Crystal, Space group, Method, Remark, Result
cubic CaBeSi, "F4̄3m, cubic", DFT-PBEsol, doubtful, low-frequency dielectric constant 16
orthorhombic ZrCuGaAl, "Pmmm, orthorhombic", DFT (r2SCAN), -, Drude plasma energy ħΩ_p 4.92 eV; root mean square (RMS) electron velocity on the Fermi surface 6.72 ×10⁵ m/s; product of resistivity and mean free path 14.7 ×10⁻¹⁶ Ω m²; minimum unscreened plasma frequency 4.54 eV; maximum plasma frequency 5.39 eV; product of resistivity and electron mean free path along the most favourable axis 11.4 ×10⁻¹⁶ Ω m²
tetragonal Mg₆As, "P4/mmm, tetragonal", DFT (r2SCAN), -, magnetic moment 0.0 μB per atom
trigonal MgTaTeO₆, "P3̄1c, trigonal", DFT (r2SCAN), -, tantalum 5d occupation number per atom 2.3; occupied Ta 5d band centre relative to EF -5.70 eV; tellurium 5s occupation number per atom 1.2; occupied Te 5s band centre relative to EF -9.36 eV; tellurium 5p occupation number per atom 1.4; occupied Te 5p band centre relative to EF -7.34 eV